hybrid DFT (HSE06) predicts that a La3AgSiS7(10-11) slab (space group P63, hexagonal) (S termination above a half-occupied layer of S, Ag, La (out of LaS) and La2S2, from the bulk band edges) has a surface electron affinity of 3.4 eV.

hybrid DFT (HSE06) gives a sheet of In2Ga4Te3S3 (remark: doubtful) an electron affinity of 3.9 eV.

HLE17 gives a fergusonite LaNbO4(110) slab (space group C2/c, monoclinic) (4.9 Å thick film) a surface electron affinity of 5.5 eV.

r2SCAN+U predicts that the (100) surface plane of rhodonite (CaMn4Si5O15) (MnO termination above O, from the bulk band edges) has a surface electron affinity of 2.5 eV.

hybrid DFT (HSE06) predicts that a Sr2YNbO6(10-1) slab (space group P21/c, monoclinic) (O termination above O and O, from the bulk band edges) has a surface electron affinity of 1.9 eV.

r2SCAN+rVV10 predicts that a Pb3SnTe4(111) slab (space group P4/mmm, tetragonal) (PbTe termination above PbTe and PbTe, from the bulk band edges) has a surface electron affinity of 3.7 eV.

r2SCAN+U gives a MgW2O6(100) slab (space group Pmn21, orthorhombic) (2 O termination above 2 W, from the bulk band edges) a surface electron affinity of 4.1 eV.